DFT results

SnGeVO6 (P42nm) | r2SCAN+U | one-dimensional rms displacement of Sn atoms at 298 K 0.053 Å | one-dimensional rms displacement of Ge atoms at 298 K 0.054 Å | one-dimensional rms displacement of V atoms at 298 K 0.056 Å | one-dimensional rms displacement of O atoms at 298 K 0.067 Å
hexagonal Au1 La1 Sn1 (#186) | DFT (r2SCAN) | one-dimensional rms displacement of La atoms at 298 K 0.098 Å | one-dimensional rms displacement of Au atoms at 298 K 0.141 Å | one-dimensional rms displacement of Sn atoms at 298 K 0.096 Å
rhombohedral F6 Mg1 W1 (#148) | r2SCAN+U | one-dimensional rms displacement of Mg atoms at 298 K 0.104 Å | one-dimensional rms displacement of W atoms at 298 K 0.092 Å | one-dimensional rms displacement of F atoms at 298 K 0.134 Å
trigonal Ba1 O6 Te1 Zr1 (#163) | DFT (r2SCAN) | one-dimensional rms displacement of Ba atoms at 298 K 0.103 Å | one-dimensional rms displacement of Zr atoms at 298 K 0.087 Å | one-dimensional rms displacement of Te atoms at 298 K 0.075 Å | one-dimensional rms displacement of O atoms at 298 K 0.102 Å
hexagonal Fe6 Ge6 Mn1 (#191) | DFT (r2SCAN) | one-dimensional rms displacement of Mn atoms at 298 K 0.136 Å | one-dimensional rms displacement of Fe atoms at 298 K 0.067 Å | one-dimensional rms displacement of Ge atoms at 298 K 0.077 Å
hexagonal Au1 Sm1 Sn1 (#186) | DFT (r2SCAN) | one-dimensional rms displacement of Sm atoms at 298 K 0.084 Å | one-dimensional rms displacement of Au atoms at 298 K 0.101 Å | one-dimensional rms displacement of Sn atoms at 298 K 0.082 Å
orthorhombic Pd1 Pt1 S2 (#47) | DFT (r2SCAN) | one-dimensional rms displacement of Pd atoms at 298 K 0.083 Å | one-dimensional rms displacement of Pt atoms at 298 K 0.081 Å | one-dimensional rms displacement of S atoms at 298 K 0.080 Å
trigonal Ga1 Ge1 H1 Sr1 (#156) | DFT (r2SCAN) | one-dimensional rms displacement of Sr atoms at 298 K 0.100 Å | one-dimensional rms displacement of Ga atoms at 298 K 0.092 Å | one-dimensional rms displacement of Ge atoms at 298 K 0.093 Å | one-dimensional rms displacement of H atoms at 298 K 0.153 Å
half-Heusler MgNiBi (F-43m) | DFT (r2SCAN) | one-dimensional rms displacement of Mg atoms at 298 K 0.101 Å | one-dimensional rms displacement of Ni atoms at 298 K 0.092 Å | one-dimensional rms displacement of Bi atoms at 298 K 0.081 Å
μ-Ta$_7$Fe$_6$ | DFT (r2SCAN) | one-dimensional rms displacement of Ta atoms at 298 K 0.061 Å | one-dimensional rms displacement of Fe atoms at 298 K 0.062 Å
rhombohedral Cu2 Mg1 Se2 (#166) | DFT (r2SCAN) | one-dimensional rms displacement of Cu atoms at 298 K 0.151 Å | one-dimensional rms displacement of Mg atoms at 298 K 0.115 Å | one-dimensional rms displacement of Se atoms at 298 K 0.096 Å
rhombohedral Ba3 Ir1 Na1 O6 (#167) | DFT (r2SCAN) | one-dimensional rms displacement of Na atoms at 298 K 0.101 Å | one-dimensional rms displacement of Ba atoms at 298 K 0.083 Å | one-dimensional rms displacement of Ir atoms at 298 K 0.061 Å | one-dimensional rms displacement of O atoms at 298 K 0.089 Å
orthorhombic La1 O3 Pt1 (#57) | DFT (r2SCAN) | one-dimensional rms displacement of La atoms at 298 K 0.078 Å | one-dimensional rms displacement of Pt atoms at 298 K 0.068 Å | one-dimensional rms displacement of O atoms at 298 K 0.091 Å
triclinic B6 O16 Si2 Sr3 (#2) | DFT (r2SCAN) | one-dimensional rms displacement of Sr atoms at 298 K 0.083 Å | one-dimensional rms displacement of Si atoms at 298 K 0.064 Å | one-dimensional rms displacement of B atoms at 298 K 0.070 Å | one-dimensional rms displacement of O atoms at 298 K 0.082 Å
MgSnP2 (I-42d) | DFT (r2SCAN) | one-dimensional rms displacement of Mg atoms at 298 K 0.111 Å | one-dimensional rms displacement of Sn atoms at 298 K 0.095 Å | one-dimensional rms displacement of P atoms at 298 K 0.098 Å
monoclinic Gd1 O4 Ru1 (#15) | DFT (r2SCAN) | one-dimensional rms displacement of Gd atoms at 298 K 0.065 Å | one-dimensional rms displacement of Ru atoms at 298 K 0.056 Å | one-dimensional rms displacement of O atoms at 298 K 0.078 Å
cubic Au3 Bi4 Nd3 (#220) | r2SCAN+rVV10 | one-dimensional rms displacement of Nd atoms at 298 K 0.093 Å | one-dimensional rms displacement of Au atoms at 298 K 0.100 Å | one-dimensional rms displacement of Bi atoms at 298 K 0.087 Å
orthorhombic perovskite CaHfS$_3$ | DFT (r2SCAN) | one-dimensional rms displacement of Ca atoms at 298 K 0.113 Å | one-dimensional rms displacement of Hf atoms at 298 K 0.082 Å | one-dimensional rms displacement of S atoms at 298 K 0.094 Å
Ag3Hf2F14 (P-1) | DFT (r2SCAN) | one-dimensional rms displacement of Ag atoms at 298 K 0.113 Å | one-dimensional rms displacement of Hf atoms at 298 K 0.100 Å | one-dimensional rms displacement of F atoms at 298 K 0.165 Å
monoclinic Cs1 H1 O4 Se1 (#14) | DFT (r2SCAN) | one-dimensional rms displacement of Cs atoms at 298 K 0.166 Å | one-dimensional rms displacement of H atoms at 298 K 0.201 Å | one-dimensional rms displacement of Se atoms at 298 K 0.144 Å | one-dimensional rms displacement of O atoms at 298 K 0.199 Å
monoclinic Ba5 Sn1 Te6 (#12) | r2SCAN+rVV10 | one-dimensional rms displacement of Ba atoms at 298 K 0.118 Å | one-dimensional rms displacement of Sn atoms at 298 K 0.174 Å | one-dimensional rms displacement of Te atoms at 298 K 0.123 Å
monoclinic Cl3 Er1 (#12) | r2SCAN+rVV10 | one-dimensional rms displacement of Er atoms at 298 K 0.157 Å | one-dimensional rms displacement of Cl atoms at 298 K 0.180 Å
cubic Ba6 S8 Zr1 (#225) | r2SCAN+rVV10 | one-dimensional rms displacement of Ba atoms at 298 K 0.105 Å | one-dimensional rms displacement of Zr atoms at 298 K 0.089 Å | one-dimensional rms displacement of S atoms at 298 K 0.101 Å
hexagonal La4 Mn1 O1 S6 (#186) | DFT (r2SCAN) | one-dimensional rms displacement of La atoms at 298 K 0.118 Å | one-dimensional rms displacement of Mn atoms at 298 K 0.125 Å | one-dimensional rms displacement of O atoms at 298 K 0.091 Å | one-dimensional rms displacement of S atoms at 298 K 0.115 Å